Computed values

crystal	symmetry	functional	ratio of absorption cross-section to particle volume for a small sphere suspended in water at wavelengths of 400 to 700 nm [μm²/μm³]	ratio of absorption cross-section to particle volume for a small sphere suspended in water at wavelengths of 700 to 1350 nm [μm²/μm³]
HfRuGa2	P21/m	DFT-r2SCAN	13	5.0
MgIrGe	P-62m	DFT-r2SCAN	16	5.7